DFT results

Cu2AsBr5 (P1) by r²SCAN+rVV10 -> volume of the unit cell 228.7 Å³, number of atoms in the cell 8
BaGa2MoS6 (P1) by r²SCAN -> volume of the unit cell (60 atoms) 1575 Å³
β-MgMoO4 (C2/m) by optB88-vdW -> volume of the unit cell 652.3 Å³, number of atoms in the cell 48, volume per atom 13.59 Å³
Mn6AlSb (P4/mmm) by r²SCAN -> volume of the unit cell (8 atoms) 122.8 Å³, volume per atom 15.35 Å³
Zr3GeO8 (Pmmm) by PET-MAD-S 1.6+D3(BJ) (machine-learned potential) -> volume of the unit cell (12 atoms) 143.5 Å³
ThCr2Si2 (I4/mmm) by r²SCAN -> volume of the unit cell (Z = 2) 179.5 Å³
Y2BiSbO6 (R3) by PBEsol -> volume of the unit cell (hexagonal axes, 30 atoms) 477.3 Å³
Ba3Ho2P4S16 (Pbcn) by HSE06 -> volume of the unit cell (100 atoms) 2547 Å³, volume per atom 25.47 Å³
V2MoO8 (Cmm2) by r²SCAN+rVV10 -> volume of the unit cell (22 atoms) 283.1 Å³, volume per atom 12.87 Å³
MgGeO3 (R32) by SevenNet-0+D3(BJ) (machine-learned potential) -> volume of the unit cell (hexagonal axes, Z = 6) 292.6 Å³, volume per atom 9.755 Å³
Sc2Ir6B (Fm-3m) by TM -> volume of the unit cell 510.5 Å³, number of atoms in the cell 36
stannite Cu2CdGeS4 by r²SCAN -> volume of the unit cell 316.0 Å³, number of formula units Z 2, volume per atom 19.75 Å³
GeSnSSe3 (Cm) by r²SCAN+rVV10 -> volume of the unit cell 288.4 Å³, number of formula units Z 2
Ir2PtNiSi4 (Pm) by PET-OMat-S (machine-learned potential) -> volume of the unit cell 114.4 Å³, number of atoms in the cell 8, volume per atom 14.30 Å³
TaMnSe5 (P21/m) by rVV10 (remark: not the ground state) -> volume of the unit cell 315.0 Å³, number of formula units Z 2
VWS4 (Amm2) by r²SCAN+D3(BJ) -> volume of the unit cell (Z = 2) 214.7 Å³, volume per atom 17.89 Å³
Mg3Y3AgCuZn (P-6) by PBEsol -> volume of the unit cell (9 atoms) 196.2 Å³
CuNiO2 (C2/m) by r²SCAN+U -> volume of the unit cell 76.96 Å³, number of formula units Z 2
WMo2 (P-3m1) by EAM (force field) -> volume of the unit cell 47.40 Å³, number of atoms in the cell 3, volume per atom 15.80 Å³
AlS (R3m) by r²SCAN -> volume of the unit cell (hexagonal axes, Z = 6) 272.8 Å³
fluorite-type BaF2 by PET-OMat-S (machine-learned potential) -> volume of the unit cell 247.9 Å³, number of formula units Z 4
YScSn (P4/nmm) by vdW-DF-cx -> volume of the unit cell (Z = 2) 153.6 Å³
Co7Ni2Cu (P3m1) by r²SCAN -> volume of the unit cell (Z = 1) 107.4 Å³, volume per atom 10.74 Å³
LiN2 (P63/mmc) by r²SCAN -> volume of the unit cell (6 atoms) 56.28 Å³, volume per atom 9.380 Å³
ceria (CeO2) by PBEsol -> volume of the unit cell (12 atoms) 157.3 Å³, volume per atom 13.11 Å³
SbO (Pm-3m) by PET-OMat-S (machine-learned potential) -> volume of the unit cell (6 atoms) 101.7 Å³
In2Al3AsSb4 (R3m) by PET-MAD-S 1.6 (machine-learned potential) -> volume of the unit cell (hexagonal axes) 908.7 Å³, number of atoms in the cell 30
Li4CaMgSi2 (R3m) by PBEsol -> volume of the unit cell (hexagonal axes, Z = 3) 438.8 Å³, volume per atom 18.28 Å³
Cu4WO5 (I4) by r²SCAN+U+rVV10 -> volume of the unit cell (20 atoms) 257.8 Å³, volume per atom 12.89 Å³
GeSb2S4 (I-4m2) by r²SCAN+rVV10 -> volume of the unit cell 318.3 Å³, number of atoms in the cell 14
Zr4N3 (I4/mmm) by r²SCAN -> volume of the unit cell 386.7 Å³, number of atoms in the cell 28
ReTe2 (P-1) by HSE06+D3 -> volume of the unit cell 303.7 Å³, number of atoms in the cell 12